r2SCAN+rVV10 gives Tl2AuBr4 [P4/mmm, tetragonal] an electron mass (in the ab plane) of 1.3 m_e.
WC gives CaPt2AlSn [P4/nmm, tetragonal] a theoretical band gap of 0.0 eV.